compound & space group & theory & result \\
\hline
rocksalt lanthanum monosulfide & #225 & DFT (r2SCAN) & volume of the conventional unit cell (Z = 4) 204.2 Å³ \\
La5AgSe8 & I-4 & DFT-PBEsol & unit cell volume 708.7 Å³; number of formula units Z 2; volume per atom 25.31 Å³ \\
Lu$_{2}$Zn$_{6}$Th$_{2}$O$_{6}$S$_{7}$ & #38 & DFT (r2SCAN) & unit cell volume 820.6 Å³; number of formula units Z 2; volume per atom 17.84 Å³ \\
Zr$_{2}$CoPtCu$_{2}$Ga$_{2}$ & #115 & DFT (r2SCAN) & unit cell volume 120.1 Å³; number of formula units Z 1 \\
Sn$_{3}$Ge$_{4}$C$_{3}$ & #8 & DFT-PBE & unit cell volume (Z = 2) 380.3 Å³ \\
LuVS4 & C2/c & hybrid DFT (HSE06) & cell volume (24 atoms) 468.0 Å³ \\
GaAl$_{2}$Sb$_{3}$ (gallium aluminum antimonide) & #21 & DFT (r2SCAN) & cell volume V 704.4 Å³; number of formula units Z 4 \\
HfSeH$_{2}$ & #166 & HSE06+D3(BJ) & unit cell volume (hexagonal axes, 24 atoms) 289.3 Å³; volume per atom 12.05 Å³ \\
K$_{3}$EuSi$_{3}$O$_{8}$(OH)$_{2}$ & #62 & DFT (r2SCAN) & unit cell volume 1067 Å³; number of atoms in the cell 76; volume per atom 14.04 Å³ \\
RbAgOsCl$_{6}$ (rubidium silver osmium chloride) & #1 & r2SCAN+rVV10 & unit cell volume (Z = 4) 968.4 Å³ \\
LaPSe & Pnma & DFT-PBEsol & volume of the unit cell 278.9 Å³; number of formula units Z 4; volume per atom 23.25 Å³ \\
Ra2LaTaO6 & C2/m & r2SCANh & unit-cell volume (20 atoms) 333.4 Å³; volume per atom 16.67 Å³ \\
KCO & #139 & DFT (r2SCAN) & unit cell volume 194.2 Å³; number of formula units Z 4; volume per atom 16.18 Å³ \\
Cs$_{3}$TaO$_{4}$ (cesium tantalum oxide) & #121 & rSCAN & unit cell volume 441.5 Å³; number of formula units Z 2 \\
Hf$_{2}$Zr$_{2}$CN$_{3}$ & #187 & DFT-PBEsol & volume of the unit cell 98.80 Å³; number of atoms in the cell 8; volume per atom 12.35 Å³ \\
Y3Sc2 & C2/c & DFT (r2SCAN) & conventional cell volume 595.5 Å³; number of atoms in the cell 20 \\